{"formula": "FIrS", "sg": "Pbcn", "xc": "r2SCAN+rVV10", "total magnetic moment per atom [Bohr magnetons per atom]": 0.00}
{"formula": "PS3Sb2Sc6", "sg": "C2/m", "case": "at the lattice parameters of Sc6As2PS3", "xc": "r2SCAN+SOC", "calculated electronic band gap [eV]": 0.00}
{"formula": "CuPt-ordered InAs0.5P0.5", "sg": "R3m", "case": "phosphorus self-interstitial", "xc": "r2SCAN+rVV10 with HSE06 band edges", "number of unpaired electrons in the +2 charge state": 1, "number of unpaired electrons in the +1 charge state": 0.00, "number of unpaired electrons in the 0 charge state": 1}
{"formula": "CaCoB", "sg": "P4/nmm", "xc": "r2SCAN+rVV10", "occupation n_3d per Co atom": 7.9, "occupied Co 3d band centre relative to E_F [eV]": -2.38, "occupation n_2p per B atom": 2.8, "occupied B 2p band centre relative to E_F [eV]": -3.37}